r²SCAN+rVV10 gives Cu5S4Te [Pc, No. 7] a volumetric mass density of 5.26 g/cc, an energy relative to competing phases of 14 meV/atom, a cohesive energy (E_coh) of 3.78 eV atom⁻¹ and a N(EF) of 0.65 per eV per atom.
r²SCAN+U predicts that NiO4W [C2/m, No. 12] has an n-type DOS effective mass of 4.7 m0, a conduction-band effective DOS at 300 K of 2.5e+20 per cm³, an energy separation to the next conduction band of the same spin of 0.03 eV, a ΔE from CBM to opposite-spin CBM of 0.28 eV, a hole eff. mass of 4.5 m0 and a mh* (DOS) of 5.0 m0.
r2SCAN meta-GGA gives Co3Si7Y3 [Amm2, No. 38] a plasma energy of 3.43 eV, a vF,rms of 4.07 ×10⁵ m/s, a resistivity–mean free path product (ρλ) of 18.0 ×10⁻¹⁶ Ω m², a lowest plasma frequency ωp of 2.04 eV, a largest intraband plasma frequency of 4.05 eV and a figure of merit ρλ along the optimal transport axis of 13.2 ×10⁻¹⁶ Ω m².
r2SCAN meta-GGA predicts that Sr5InAl2 [I4/mcm] (remark: metallic, and in good metals electrons carry most of the heat) has a B/G ratio of 1.85, a longitudinal wave speed cL of 3.56 km s⁻¹, a transverse sound velocity of 2.00 km s⁻¹, a mean acoustic wave velocity of 2.22 km s⁻¹, a ΘD of 196 K and a minimum lattice thermal conductivity of 0.37 W/(m·K).